## C16H12N2O2 (P-1)
r2SCAN+rVV10 results
elastic tensor component C44: 12.1 GPa
elastic tensor component C55: 12.6 GPa
elastic tensor component C66: 9.9 GPa
elastic tensor component C14: 1.0 GPa
elastic tensor component C15: 0.8 GPa
elastic tensor component C16: 2.2 GPa

## rhombohedral Ag2FeSn3Se8 (R-3m)
r2SCAN results
largest on-site spin moment (sphere-integrated): 3.51 μ_B

## rhombohedral PtIrTe3 (R-3m)
Eliashberg theory (on r2SCAN's linear response, with PBEsol's spin-orbit correction) results
Sommerfeld constant from r2SCAN with any spin-orbit coupling correction included: 9.81 mJ/(mol K²)
anisotropic Eliashberg Tc with the r2SCAN functional (incl. SOC correction, if any): 1.7 K
r2SCAN electron-phonon coupling constant λ including any spin-orbit correction: 0.59
isotropic Eliashberg T_c (r2SCAN, SOC-corrected where applicable): 1.4 K
defect-free London length λ_L calculated with r2SCAN, including the spin-orbit correction if any: 64 nm
coherence length ξ of the defect-free superconductor from r2SCAN, with any correction for spin-orbit interaction: 308 nm

## monoclinic Eu2Zn2As3 (C2/m)
r2SCAN results
europium 5d density of states at the Fermi energy per eV per europium atom: 0.095
europium 4f density of states at the Fermi energy per eV per europium atom: 0.26
zinc 3d density of states at the Fermi energy per eV per zinc atom: 0.003
arsenic 4s density of states at the Fermi energy per eV per arsenic atom: 0.010
arsenic 4p density of states at the Fermi energy per eV per arsenic atom: 0.082

## Pd(100) (Fm-3m) deposited on Nb2Se9(001) (P-1)
r2SCAN+rVV10 results
shortest interatomic distance across the interface: 2.37 Å
interface dipole (ID): -0.28 eV

## hexagonal PrErH2Cl4 (P-6m2), Mg dopant on a Pr site (Mg_Pr), μ_i fixed by the host's decomposition phases
r2SCAN+rVV10 with HSE06 band edges results
remark: further charges may be stable
formation energy (E_F = E_g/2): 2.52 eV

## tetragonal Cu2BeSnTe4 (I-4), n-type carriers
r2SCAN + SOC results
remark: The undoped crystal's own electrons and holes change the coefficient by 10 μV/K or more up to 10¹⁸ per cm³ at 300 K, up to 10¹⁹ at 600 K and up to 10²⁰ at 900 K, and the second set's often at heavier doping and lower temperature too. Those values hang on the gap, and on giving electrons and holes the same relaxation time. r2SCAN usually makes a gap too narrow. HSE06 gives these bands a gap of 0.57 eV
(S²σ/τ)_max at T = 300 K: 5.7 ×10¹⁰ W/(m K² s)
(S²σ/τ)_max at T = 600 K: 17 ×10¹⁰ W/(m K² s)
(S²σ/τ)_max at T = 900 K: 29 ×10¹⁰ W/(m K² s)

## hexagonal CdS (P63mc), Dy dopant on a Cd site (Dy_Cd), lattice site 2a (0 0 0), growth environment most favourable for its incorporation
r2SCAN+rVV10 with HSE06 band edges results
defect formation energy ΔH_D,q (q = +1, E_F = E_V): -0.78 eV
defect formation energy ΔH_D,q (q = 0, E_F = E_V): 1.38 eV

## Tm2O3 (Ia-3)
r2SCAN results
avg. Bader vol. (Tm): 12.7 Å^3
avg. Bader vol. (O): 14.9 Å^3

## trigonal YAgZnF6 (P-31c), hole transport
HSE06 + SOC results
remark: The holes are so heavy that they may hop rather than move in bands, which the calculation assumes
S at carrier concentration 1e+18 cm⁻³ and T = 900 K: 866 μV K⁻¹
S at carrier concentration 1e+19 cm⁻³ and T = 900 K: 668 μV K⁻¹
S at carrier concentration 1e+20 cm⁻³ and T = 900 K: 469 μV K⁻¹
S at carrier concentration 1e+21 cm⁻³ and T = 900 K: 269 μV K⁻¹

## 2H-CuAlO2 (P63/mmc), +0.5% biaxial strain in the (10-10) plane
r2SCAN results
CBM effective mass: 0.70 m₀

## rhombohedral Pt2S3 (R-3m), at 1.5 GPa
GFN1-xTB (tight binding) results
calculated VBM–CBM gap: 0.00 eV

## (111)-oriented rock salt ScS surface, terminated by half a plane of S, with Sc beneath
r2SCAN results
work function φ: 4.61 eV

## Pb5S3Se2 (C2/m), P substituting for S (site 1 of 2), 1 in 9
PBEsol results
lattice parameter a: 14.07 Å
unit-cell edge length b: 4.210 Å
c lattice constant: 10.31 Å
average of the 6 shortest interatomic distances from the doping site: 2.884 Å
atomic volume change ΔΩ/Ω_0: -0.737 %

## defect chalcopyrite HgGa2Te4 (I-4), temperature: 300, mass of: Hg, mass: 65.4
Boltzmann equation in r2SCAN, with Hg's mass set to 65.4 results
coherence fraction κ_C/(κ_P + κ_C) at 300 K from r2SCAN BTE calculations with one element's mass modified: 2.00 %
four-phonon contribution to the total scattering rate of heat-carrying phonons at 300 K with one element's mass modified (BTE, r2SCAN): 13.0 %
mean free path Λ_50 at which the normalized cumulative κ_lat reaches 0.5 (r²SCAN BTE, one element's mass modified, T = 300 K): 79.7 nm
lattice thermal conductivity along the a axis at 300 K from the Boltzmann transport equation in r2SCAN with the atomic mass of one element changed: 2.81 W/m-K
b-direction κ_ph at 300 K from the Peierls–Boltzmann equation at the r²SCAN level, with one element assigned a different atomic mass: 2.81 W/m-K
c-axis lattice thermal conductivity at 300 K from the Boltzmann transport equation in r2SCAN with the atomic mass of one element altered: 3.35 W/m-K

## Sc6CoP2 (P-62m)
r2SCAN results
interband ε_2 averaged over 800–2500 nm: 28